NbW2PdSi5 [Cm] | PBEsol | unit cell volume: 253.8 Å³ | number of formula units Z: 2
RbMgAuTe<sub>2</sub> [Cmme] | PET-OMAD-S (machine-learned potential) | cell volume (20 atoms): 658.4 Å³
Cu<sub>2</sub>PdO<sub>2</sub> [Cmmm] | HSE06 | unit cell volume: 173.3 Å³ | number of atoms in the cell: 10 | volume per atom: 17.33 Å³
BaCoNiAs<sub>2</sub> [I-4m2] | HSE06 (remark: doubtful: it relaxed to a cell whose proportions differ from the given one's by over 8%) | unit cell volume (Z = 2): 203.6 Å³
rutile IrO<sub>2</sub> | BEEF-vdW | cell volume: 66.18 Å³ | number of formula units Z: 2
Ta<sub>4</sub>ZrVN<sub>6</sub> [P-6] | PBEsol | unit cell volume (12 atoms): 133.1 Å³
TiFe<sub>2</sub>P<sub>2</sub> [I4/mmm] | r2SCAN | unit-cell volume (10 atoms): 119.2 Å³ | volume per atom: 11.92 Å³
SiSe [F-43m] | vdW-DF | volume of the conventional unit cell (Z = 4): 255.8 Å³
W2NbCrN4 [P3m1] | r2SCAN | unit cell volume: 156.9 Å³ | number of formula units Z: 2
tetragonal perovskite SrZrO<sub>3</sub> | PBE | unit-cell volume: 283.4 Å³ | number of formula units Z: 4 | volume per atom: 14.17 Å³
GeSiO4 [P63] | SevenNet-0 (machine-learned potential) | unit-cell volume: 204.5 Å³ | number of formula units Z: 2
Mn<sub>2</sub>Fe<sub>3</sub>Ga<sub>3</sub> [Cm] | r2SCAN | unit-cell volume: 210.1 Å³ | number of formula units Z: 2
VRh [Cmmm] | PET-OMat-S (machine-learned potential) | conventional cell volume: 109.5 Å³ | number of formula units Z: 4
Sr<sub>2</sub>Pt<sub>2</sub>InSi [P4mm] | HSE06 | volume of the unit cell (Z = 1): 152.8 Å³
In<sub>4</sub>Se<sub>2</sub>S [Pnnm] | r2SCAN+rVV10 | volume of the unit cell: 755.2 Å³ | number of formula units Z: 4
Ba2SrTi3O9 [P-3m1] | r2SCAN | unit cell volume: 187.1 Å³ | number of atoms in the cell: 15